Calculated properties

tetragonal K2Co4Zn2O7 (potassium cobalt zinc oxide) (space group P4_2/mnm) by PBE+U => magnetic moment 0.00 μB/formula unit
monoclinic La2CuPtO6 (lanthanum copper platinum oxide) (space group P2_1/m) by DFT-r2SCAN => net magnetic moment 0.00 μB per formula unit
tetragonal Co-Ni-Ga compound CoNiGa2 (space group P4/mmm) by DFT-r2SCAN => magnetic moment 1.2 μB per formula unit
orthorhombic PtGeS (space group Pca2_1) by DFT-HSE06 => total spin moment 0.00 μB/formula unit
monoclinic NiCoCl4 (nickel cobalt chloride) (space group P2/m) by r²SCAN+U+rVV10 => net magnetic moment 0.00 μB/formula unit
YPt5As (space group P4/mmm) by DFT-r2SCAN => magnetic moment 0.00 μB per formula unit
rhombohedral CoZnSn2O6 (cobalt zinc tin oxide) (space group R3) by DFT (LDA) (remark: another spin order may be lower) => total magnetic moment 3.01 μB per formula unit
Li2Y2MgHfZr3N8 (space group P1) by DFT-r2SCAN => magnetic moment 0.00 μB/formula unit
trigonal CdMnTe2 (cadmium manganese telluride) (space group P-3m1) by revPBE (remark: another spin order may be lower) => magnetic moment 4.79 μB per formula unit
NiZr2S4 (space group P-3m1) by r²SCAN+rVV10 => net moment 0.00 μB/formula unit
MnGe2F6 (space group P42/m) by r²SCAN+U => total magnetic moment per formula unit 0.00 μB
monoclinic Rb2U3NbO12 (rubidium uranium niobium oxide) (space group C2/m) by r²SCAN+U => net magnetic moment 0.00 μB/formula unit